First-principles data

compound & space group & functional & result \\
\hline
M-type ytterbium tantalate & - & r2SCAN & shear modulus 78.7 GPa; Young's modulus 204 GPa; Poisson ratio 0.30; density 9.74 g/cm³; hydrostatic bulk modulus 166 GPa; universal anisotropy index 0.38 \\
Ca$_{3}$Ni$_{2}$Si$_{7}$ & Cmmm, orthorhombic & r2SCAN & volume 17 Å³/atom \\
Al$_{2}$AuLaPd & P4/nmm, tetragonal & r2SCAN & mean Bader charge (La) 1.57 e; mean Bader charge (Pd) -2.63 e; mean Bader charge (Au) -1.74 e; mean Bader charge (Al) 1.40 e \\
Cu$_{2}$NiS$_{5}$W & P2$_{1}$/m, monoclinic & HSE06+D3 & computed band gap 0.0 eV \\
SnTe$_{3}$Y$_{4}$ & Cmmm, orthorhombic & r2SCAN+rVV10 & permittivity at 633 nm (ε1) 5.5; permittivity at 633 nm (ε2) 8.2 \\
NbIr4Al3 & P4/mmm & r2SCAN & electrons per atom (filled shells, Nb 4d) 4.1; band centre from the Fermi level (filled shells, Nb 4d) -2.68 eV; electrons per atom (filled shells, Ir 5d) 8.1; band centre from the Fermi level (filled shells, Ir 5d) -3.51 eV; electrons per atom (filled shells, Al 3p) 2.2; band centre from the Fermi level (filled shells, Al 3p) -5.09 eV \\
CuMg$_{14}$O$_{16}$V & Pmmm, orthorhombic & HSE06 & computed gap of one spin 4.22 eV \\
K$_{2}$O$_{12}$Pu$_{3}$Zn & P$\bar{1}$, triclinic & HSE06 & computed least direct gap 2.46 eV \\